DFT results

Calculations on OsGa2 (I4/mmm, No. 139) with r2SCAN meta-GGA yield a magnetic moment per formula unit of 0.00 μB.
With r2SCAN meta-GGA, we obtain for TiNbC2 (P4/mmm, No. 123) a magnetic moment per formula unit of 0.00 μB.
With OFR2, we obtain for FeIr3 (P63/mmc, No. 194) (remark: not the ground state) a magnetic moment per formula unit of 2.89 μB.
With PBE0, we obtain for otavite (CdCO3) a magnetic moment per formula unit of 0.00 μB.